DFT results

Calculations on AlBi3Ga3P (No. 25) with DFT (PBEsol) yield a unit cell volume of 227.7 Å³, a number of formula units Z of 1 and a volume per atom of 28.46 Å³.